With r2SCAN, we obtain for Ir₅Sc₂Sn in Pbam a plasma frequency of 2.94 eV, an rms band velocity at the Fermi level of 3.59 ×10⁵ m/s, a λ × ρ_0 of 22.2 ×10⁻¹⁶ Ω m², a minimum plasma frequency of 2.42 eV, a maximum plasma energy ħω_p of 3.43 eV and a ρ × λ (best axis) of 17.1 ×10⁻¹⁶ Ω m².